DFT results

Ir5Al (space group Cmmm) was studied in DFT (r2SCAN), where its ΔE_hull equals 84 meV atom⁻¹, its cohesive energy of the solid equals 6.80 eV per atom, its DOS at EF equals 0.82 per eV per atom, its unrenormalized Sommerfeld coefficient γ0 equals 11.64 mJ/(mol K²), its crystal density equals 19.36 g cm⁻³ and its formation energy E_f calculated with spin–orbit coupling (SOC) equals -0.263 eV per atom.

Co2In3Ni2 (space group R3m) was studied in PBEsol+DMFT, where its γel equals 82.25 mJ/(mol K²).

Sr2Cu2Al3 (space group C2/m) was studied in DFT (r2SCAN), where its ΔE_hull equals 40 meV atom⁻¹, its cohesive energy of the solid equals 3.42 eV per atom, its DOS at EF equals 0.38 per eV per atom, its unrenormalized Sommerfeld coefficient γ0 equals 6.23 mJ/(mol K²) and its crystal density equals 4.19 g cm⁻³.

Within PBEsol+DMFT, Co2Ni (space group I41/amd) is found to have a γel of 66.54 mJ/(mol K²).

Within DFT (r2SCAN), LaMg4In15 (space group P4/mmm) is found to have a ΔE_hull of 29 meV atom⁻¹, a cohesive energy of the solid of 2.50 eV per atom, a DOS at EF of 0.41 per eV per atom, an unrenormalized Sommerfeld coefficient γ0 of 19.4 mJ/(mol K²) and a crystal density of 6.55 g cm⁻³.

Within DFT (r2SCAN), BaAu2SnGe (space group P4/nmm) is found to have a ΔE_hull of 5 meV atom⁻¹, a cohesive energy of the solid of 3.79 eV per atom, a DOS at EF of 0.39 per eV per atom, an unrenormalized Sommerfeld coefficient γ0 of 4.65 mJ/(mol K²), a crystal density of 9.83 g cm⁻³ and a formation energy E_f calculated with spin–orbit coupling (SOC) of -0.595 eV per atom.

Within r²SCAN, harmonic, Li3Ti3Ta5Ir8Si8 (space group Amm2) is found to have a r2SCAN ratio of the top to the bottom of the first phonon gap (1 if gapless) of 1.19, an E_ZPE (r2SCAN) of 45.2 meV atom⁻¹ and a phonon entropy at 298 K calculated with r2SCAN of 691 J/(mol K).

Within DFT (r2SCAN), CaRu2SiAs (space group I4mm) is found to have a ΔE_hull of 8 meV atom⁻¹, a cohesive energy of the solid of 5.23 eV per atom, a DOS at EF of 0.55 per eV per atom, an unrenormalized Sommerfeld coefficient γ0 of 6.45 mJ/(mol K²) and a crystal density of 6.62 g cm⁻³.

Within DFT (r2SCAN), Sr2CePaN4 (space group P2/m) is found to have a ΔE_hull of 20 meV atom⁻¹, a cohesive energy of the solid of 5.66 eV per atom, a DOS at EF of 0.40 per eV per atom, an unrenormalized Sommerfeld coefficient γ0 of 7.44 mJ/(mol K²), a crystal density of 7.27 g cm⁻³ and a formation energy E_f calculated with spin–orbit coupling (SOC) of -1.540 eV per atom.

Pr3WO6(BO3) (space group P63) was studied in DFT (r2SCAN), where its constant-volume heat capacity at 50 K equals 46 J/(mol K), its constant-volume heat capacity at 100 K equals 115 J/(mol K), its constant-volume heat capacity at 200 K equals 206 J/(mol K), its constant-volume heat capacity at 298 K equals 256 J/(mol K), its constant-volume heat capacity at 600 K equals 315 J/(mol K) and its constant-volume heat capacity at 1000 K equals 336 J/(mol K).

HgZnTeSe (space group R3m) (element: Hg) was studied in r²SCAN+rVV10, harmonic, where its r2SCAN ratio of the top to the bottom of the first phonon gap (1 if gapless) equals 1.07, its E_ZPE (r2SCAN) equals 21.6 meV atom⁻¹, its phonon entropy at 298 K calculated with r2SCAN equals 182.0 J/(mol K), its average vibrational frequency of Hg (r2SCAN) equals 59 cm⁻¹, its mercury mean force constant ⟨F⟩ calculated with r2SCAN equals 67 N/m and its 1D u_rms(Hg) at 0 K (r2SCAN) equals 0.0482 angstrom.

Within DFT (r2SCAN), ScMg3Rh3 (space group Cmmm) is found to have a ΔE_hull of 71 meV atom⁻¹, a cohesive energy of the solid of 4.23 eV per atom, a DOS at EF of 0.33 per eV per atom, an unrenormalized Sommerfeld coefficient γ0 of 5.53 mJ/(mol K²) and a crystal density of 5.83 g cm⁻³.

RuIr2CuAl4 (space group P4mm) was studied in PBEsol+DMFT, where its γel equals 4.320 mJ/(mol K²).

LaMgRuIn3 (space group Pmma) was studied in DFT (r2SCAN), where its ΔE_hull equals 0.0 meV atom⁻¹, its cohesive energy of the solid equals 3.64 eV per atom, its DOS at EF equals 0.50 per eV per atom, its unrenormalized Sommerfeld coefficient γ0 equals 7.02 mJ/(mol K²) and its crystal density equals 7.36 g cm⁻³.

Within r²SCAN+U, Ni2ScSnO6 (space group R3) is found to have a ΔE_hull of 59 meV atom⁻¹, a DOS at EF of 0.19 per eV per atom, an unrenormalized Sommerfeld coefficient γ0 of 4.4 mJ/(mol K²), a crystal density of 5.85 g cm⁻³ and a formation energy E_f calculated with spin–orbit coupling (SOC) of -2.015 eV per atom.

Fe4PdAl5 (space group P4/mmm) was studied in PBEsol+DMFT, where its γel equals 40.70 mJ/(mol K²).